DFT results

At the DFT-HSE06 level, ScC$_{2}$ (C2/m) shows a volume of the unit cell (Z = 4) of 132.9 Å³.
At the vdW-DF-cx level, AlSiTe$_{3}$ (P$\bar{3}$1m) shows a unit cell volume of 285.2 Å³ and a number of atoms in the cell of 10.
According to PET-OMAD-S (machine-learned potential), CrTeMo2O12 (I4mm) has a unit cell volume (Z = 2) of 461.1 Å³ and a volume per atom of 14.41 Å³.
According to DFT-r2SCAN, Sr$_{3}$Ca$_{5}$Ni$_{2}$S$_{12}$ (R32) has a unit-cell volume (hexagonal axes) of 1453 Å³ and a number of formula units Z of 3.
At the WC level, Si$_{2}$GeO$_{6}$ (C222) shows a cell volume V of 263.6 Å³ and a number of formula units Z of 2.
According to r²SCANh, RbNaZn$_{2}$P$_{2}$ (P$\bar{3}$m1) has a cell volume V of 136.5 Å³ and a number of formula units Z of 1.
At the DFT-r2SCAN level, Mg$_{2}$Ni$_{3}$Si (R$\bar{3}$m) shows a unit cell volume (hexagonal axes) of 232.7 Å³ and a number of atoms in the cell of 18.
At the DFT (LDA) level, Sn$_{3}$GeO$_{4}$ (Cm) (remark: doubtful: the cell's symmetry or starting geometry may have kept it from a lower structure) shows a cell volume of 256.0 Å³ and a number of formula units Z of 2.
At the DFT-r2SCAN level, TiCo (P4/mmm) shows a unit cell volume of 26.68 Å³ and a number of formula units Z of 1.
At the rev-vdW-DF2 level, Sc2O2BrI (P4mm) shows a conventional cell volume of 116.9 Å³ and a number of atoms in the cell of 6.
According to DFT-PBEsol, Cd$_{3}$SeTe$_{2}$ (Imm2) has a conventional cell volume of 386.7 Å³ and a number of formula units Z of 2.
At the DFT-r2SCAN level, Nb$_{7}$C$_{2}$ (C2/m) shows a conventional cell volume (18 atoms) of 279.4 Å³.
At the DFT-r2SCAN level, LaBiIrO$_{6}$ (Pc) shows a unit-cell volume (Z = 2) of 261.5 Å³.
At the WC level, TiC (P-6m2) shows a unit-cell volume (2 atoms) of 21.13 Å³.
According to DFT (LDA), Ruddlesden-Popper Sr$_{2}$HfO$_{4}$ (I4/mmm) has a cell volume V of 204.3 Å³, a number of atoms in the cell of 14 and a volume per atom of 14.59 Å³.
At the DFT-HSE06 level, BaGa$_{2}$Se$_{4}$ (P1) shows a cell volume (Z = 2) of 414.8 Å³.
According to DFT-r2SCAN, Al$_{2}$CO (I$\bar{4}$2d) has a unit cell volume of 178.3 Å³ and a number of formula units Z of 4.
At the BEEF-vdW level, V$_{7}$Cu (Im$\bar{3}$m) shows a unit-cell volume of 212.2 Å³ and a number of atoms in the cell of 16.
At the PET-OMAD-S (machine-learned potential) level, anatase-type SnO2 (I41/amd) shows a volume of the unit cell (Z = 4) of 164.7 Å³ and a volume per atom of 13.72 Å³.
According to DFT-r2SCAN, Zr$_{3}$SiC$_{2}$ (P6$_{3}$/mmc) has a volume of the conventional unit cell of 182.6 Å³, a number of atoms in the cell of 12 and a volume per atom of 15.22 Å³.
According to HISS, Ba2CuO2Cl (R-3m) has a conventional cell volume (hexagonal axes, Z = 3) of 447.2 Å³.
According to DFT-r2SCAN, Sc$_{2}$IrO$_{6}$ (P321) has a volume of the conventional unit cell (27 atoms) of 315.6 Å³.
According to r²SCAN+rVV10, InSnSb (R3m) has a cell volume (hexagonal axes) of 523.4 Å³ and a number of formula units Z of 6.
At the GFN1-xTB (tight binding) level, ordered Sn$_{0.2}$Si$_{0.8}$ (R3m) shows a cell volume V (hexagonal axes, 30 atoms) of 710.8 Å³ and a volume per atom of 23.69 Å³.
At the SevenNet-l3i5 (machine-learned potential) level, ScFe$_{2}$CoC (P4/mmm) shows a unit-cell volume of 56.88 Å³ and a number of formula units Z of 1.
At the PET-OMat-S (machine-learned potential) level, TiV (Imma) shows a conventional cell volume (8 atoms) of 122.8 Å³.
According to DFT-PBEsol, Cs$_{4}$BeSb$_{2}$ (R$\bar{3}$m) has a unit cell volume (hexagonal axes, Z = 3) of 1009 Å³.
According to DFT-r2SCAN, Cu$_{2}$ZnGe$_{2}$ (P$\bar{3}$m1) has a volume of the unit cell (Z = 2) of 165.1 Å³.
At the DFT-PBE level, KLaTi$_{2}$O$_{6}$ (I$\bar{4}$2m) shows a unit cell volume of 242.9 Å³, a number of atoms in the cell of 20 and a volume per atom of 12.14 Å³.
At the rVV10 level, CdI2-type TiTe$_{2}$ shows a unit cell volume of 83.84 Å³ and a number of formula units Z of 1.
At the DFT-r2SCAN level, MnVO$_{3}$ (R3c) shows a volume of the conventional unit cell (hexagonal axes) of 305.8 Å³ and a number of formula units Z of 6.
According to DFT-PBEsol, GaBP$_{2}$ (P3m1) has a volume of the unit cell of 62.24 Å³ and a number of formula units Z of 1.